Calculated properties

AuLaSrSe2S (Cmcm, #63); r2SCAN+rVV10; electron effective mass along the a axis 0.25 m₀; electron effective mass along b 0.29 m₀; electron m* (∥ c) 0.31 m₀
Pb2ThF8 (C2/m); r2SCAN+rVV10; CB effective mass me* at 16° from the a* direction 0.79 m₀; electron effective mass along b 0.86 m₀; electron effective mass me* at 16° from c 1.4 m₀
Rb2ZnAsH (P21/m); r2SCAN+rVV10; electron effective mass along b 0.35 m₀; CB effective mass me* at 11° from the a* direction 0.46 m₀; electron effective mass me* at 11° from c 0.59 m₀
Ni2FeCa4C5 (C2/m, #12); r²SCAN; effective mass of electrons at an angle of 14° to [10−1] 0.54 m₀; effective mass of electrons at an angle of 5° to [101] 1.9 m₀; electron effective mass along b 2.9 m₀
Sr4PtO6 (R-3c); r²SCAN; electron effective mass in the ab plane 3.4 m₀; electron m* (∥ c) 3.1 m₀
V3Mg2NaO10 (P-1, #2); r²SCAN; electron m* at 5° relative to the a axis 19 m₀
MnRbAsCl6 (P312, #149); r2SCAN+U+rVV10; electron effective mass in the ab plane 2.4 m₀; electron m* (∥ c) 1.7 m₀
CuH4P2O4 (Pbca, #61); r2SCAN+rVV10; electron effective mass along b 9.2 m₀; electron effective mass along the a axis 19 m₀
MoK2I4Cl2 (C2/m, #12); r2SCAN+U+rVV10; electron m* at 9° relative to the a axis 1.4 m₀; electron effective mass along b 2.2 m₀; conduction-band effective mass at 9° from the normal to the (001) plane 2.7 m₀
CdNaCsS2 (I-4m2, #119); r2SCAN+rVV10; electron effective mass in the ab plane 0.28 m₀; electron m* (∥ c) 0.32 m₀
TaO2Cl (Cmcm, #63); r2SCAN+rVV10; electron effective mass along the a axis 0.28 m₀; electron m* (∥ c) 0.44 m₀
BaLi2Cs2Br6 (C2/m, #12); r2SCAN+rVV10; conduction-band effective mass at 3° from the normal to the (001) plane 0.39 m₀; electron effective mass perpendicular to that direction 0.45 m₀
Au3CsTe2 (P-3m1, #164); r2SCAN+rVV10; electron effective mass in the ab plane 0.32 m₀; electron m* (∥ c) 0.22 m₀
GaS2 (P-1, #2); r2SCAN+rVV10; electron effective mass along the a axis 0.21 m₀; me* at 36° from b 0.65 m₀; conduction-band effective mass at 36° from the normal to the (001) plane 1.9 m₀
Pd3Sr2O8 (R-3m, #166); r²SCAN; electron effective mass in the ab plane 2.3 m₀; electron m* (∥ c) 1.9 m₀
ReAg2Br6 (R-3, #148); r2SCAN+rVV10; electron effective mass in the ab plane 2.0 m₀; electron m* (∥ c) 6.2 m₀
SmAsO4 (I41/a); r²SCAN; electron effective mass in the ab plane 0.51 m₀; electron m* (∥ c) 0.58 m₀
TlUBr5 (C2/c); r2SCAN+U; electron effective mass along the a axis 32 m₀
NaMoSbO5 (P21/c); r²SCAN; electron effective mass along b 2.2 m₀; electron m* (∥ c) 7.2 m₀; effective electron mass along a* 30 m₀
IrK3O3 (P63/mmc, #194); r²SCAN; electron effective mass in the ab plane 17 m₀; electron m* (∥ c) 3.3 m₀
IrScYO6 (P-31c, #163); r²SCAN; electron effective mass in the ab plane 1.3 m₀; electron m* (∥ c) 1.6 m₀
YGaO3 (C2/c); r²SCAN; electron m* at 4° relative to the a axis 0.43 m₀; electron effective mass perpendicular to that direction 0.44 m₀
Pa2CrNa2Se6 (P-1, #2); r2SCAN+rVV10; effective mass of electrons at an angle of 8° to [10−1] 4.5 m₀; effective mass of electrons at an angle of 11° to [111] 11 m₀; effective mass of electrons at an angle of 24° to [1−11] 16 m₀
NpScHgO6 (P312, #149); r²SCAN; electron effective mass in the ab plane 38 m₀; electron m* (∥ c) 9.8 m₀